K2ScSbTe4 (P2/m, No. 10) was studied in LDA, where its cell volume (Z = 1) equals 256.3 Å³.
gamma''-iron mononitride was studied in MACE-MPA-0 (machine-learned potential), where its unit cell volume equals 77.49 Å³ and its number of atoms in the cell equals 8.
Within r2SCAN, Ti2SiC MAX phase is found to have a cell volume V (Z = 2) of 103.4 Å³ and a volume per atom of 12.92 Å³.
Within SevenNet-l3i5 (machine-learned potential), SrCaLa4O8 (Amm2, No. 38) is found to have a cell volume V of 482.0 Å³ and a number of atoms in the cell of 28.
Within r2SCAN, In7P6Sb (R3m, No. 160) is found to have a unit-cell volume (hexagonal axes, 42 atoms) of 1134 Å³ and a volume per atom of 27.01 Å³.
Within r2SCAN+D3(BJ), WHfS2Te2 (P-3m1) is found to have a unit cell volume (Z = 2) of 266.8 Å³ and a volume per atom of 22.23 Å³.
Within mBEEF, LaPt2Al (R-3m, No. 166) is found to have a unit cell volume (hexagonal axes, Z = 3) of 245.9 Å³.
Within PBEsol, Ge3Sb4 (P31c, No. 159) is found to have a cell volume (Z = 4) of 848.4 Å³ and a volume per atom of 30.30 Å³.